Calculated properties

* AgSnSb in F-43m, no. 216: PBEsol+D3 cell volume (12 atoms) 296.8 Å³, volume per atom 24.73 Å³
* Ge3CSi12 in Pm, no. 6: PET-OMAD-S (machine-learned potential) unit cell volume (Z = 1) 304.3 Å³
* HgGa4P4Se in R3m, no. 160: PET-OMat-S (machine-learned potential) cell volume (hexagonal axes, 30 atoms) 672.0 Å³
* Nb6AlSb in Pm-3, no. 200: r2SCAN unit cell volume 143.6 Å³, number of formula units Z 1
* Pt2Al in Cmc21, no. 36: MACE-MPA-0 (machine-learned potential) conventional cell volume 185.1 Å³, number of atoms in the cell 12
* Na3MoO4Br in P4/nmm: r²SCAN+U unit cell volume (18 atoms) 308.2 Å³
* PrMn2Ge2 in I4/mmm: r2SCAN (remark: doubtful) volume of the unit cell (10 atoms) 197.8 Å³
* HfNAt in Pmmn, no. 59: PET-MAD-S 1.6+D3(BJ) (machine-learned potential) volume of the conventional unit cell 147.3 Å³, number of atoms in the cell 6
* W6CoPtNi4 in Amm2: r2SCAN volume of the unit cell 322.5 Å³, number of formula units Z 2
* Mn3FeAl4 in P4/mmm, no. 123: r2SCAN unit cell volume 109.0 Å³, number of formula units Z 1
* Cs2GeClBr5 in I4mm, no. 107: AM05 volume of the unit cell 599.4 Å³, number of atoms in the cell 18, volume per atom 33.30 Å³
* GaAlSb2 in I-42d, no. 122: PET-OMAD-S (machine-learned potential) unit-cell volume 461.2 Å³, number of formula units Z 4
* Ba3SrCa4Re8O24 in Pm: HSE06 cell volume V (40 atoms) 710.8 Å³
* tetragonal LaOF: r²SCAN+D3(BJ) volume of the conventional unit cell (Z = 2) 95.97 Å³
* NbCu in P63/mmc, no. 194: PBEsol unit cell volume (Z = 2) 64.02 Å³
* MoW3O6 in R3, no. 146: r2SCAN unit cell volume (hexagonal axes, 30 atoms) 316.3 Å³, volume per atom 10.54 Å³
* CsNa2As in R-3m, no. 166: PBEsol unit cell volume (hexagonal axes) 400.5 Å³, number of formula units Z 3, volume per atom 33.38 Å³
* ZrTiGe2 in P-6m2: PBE unit cell volume (4 atoms) 76.25 Å³
* Li2ZnSi in F-43m, no. 216: r2SCAN cell volume V 216.1 Å³, number of formula units Z 4
* BaCaNiF7 in P21/c: r²SCAN+U cell volume V (40 atoms) 554.4 Å³
* SbBPAs in R3m, no. 160: PET-MAD-S 1.6 (machine-learned potential) cell volume V (hexagonal axes) 230.8 Å³, number of formula units Z 3
* collapsed tetragonal CaFe2As2: PBEsol volume of the unit cell (Z = 2) 158.0 Å³
* MoP in Cmcm, no. 63: PET-MAD-S 1.6 (machine-learned potential) cell volume V (Z = 4) 110.5 Å³
* PtI2 in Im-3m, no. 229: r2SCAN unit cell volume 1365 Å³, number of atoms in the cell 36